DFT results

As4 K1 Mn4 Rb1 [Cmmm, orthorhombic]; DFT (PBE); unit cell volume (20 atoms) 459.0 Å³
Rb2MoOBr5 [I4mm]; r2SCAN meta-GGA; unit cell volume 578.0 Å³; number of atoms in the cell 18
Ge1 Ru1 Sc1 [P-62m, hexagonal]; r2SCAN meta-GGA; unit cell volume 145.4 Å³; number of atoms in the cell 9
Al1 Pd1 Pt2 [Fmmm, orthorhombic]; HSE03; unit cell volume (Z = 8) 467.8 Å³
SrPtP [P63/mmc]; DFT (PBEsol); unit cell volume (Z = 2) 128.9 Å³; volume per atom 21.48 Å³
Ga3 In2 N4 Sb1 [R3m, rhombohedral]; PET-MAD-S 1.6 (machine-learned potential); unit cell volume (hexagonal axes) 497.8 Å³; number of formula units Z 3
Al3 Ca8 [P1, triclinic]; r2SCAN meta-GGA; unit cell volume 2119 Å³; number of atoms in the cell 66
Al3Au [Pm-3m]; PET-OMat-S (machine-learned potential); unit cell volume 65.61 Å³; number of formula units Z 1
Mo2 Ni1 O7 [R-3, rhombohedral]; r2SCAN meta-GGA; unit cell volume (hexagonal axes) 533.1 Å³; number of formula units Z 3
Fe1 Mn1 O6 V2 [P1, triclinic]; r²SCAN+U; unit cell volume 105.0 Å³; number of atoms in the cell 10
rutile SnO2 [P4_2/mnm, tetragonal]; r2SCAN meta-GGA; unit cell volume 72.87 Å³; number of atoms in the cell 6
anti-Ruddlesden-Popper Ca4P2O; r2SCAN meta-GGA; unit cell volume (14 atoms) 302.7 Å³
Y5Mn2Te2 [Cmcm]; r²SCAN+rVV10; unit cell volume 947.5 Å³; number of atoms in the cell 36
Hf1 O7 Sr3 Zr1 [I4mm, tetragonal]; DFT (PBEsol); unit cell volume (Z = 2) 350.9 Å³
CoNi2Si6 [Immm]; DFT (PBEsol); unit cell volume 230.4 Å³; number of formula units Z 2
Er1 Ni4 Re1 [F-43m, cubic]; DFT (PBEsol) (remark: doubtful); unit cell volume 308.0 Å³; number of formula units Z 4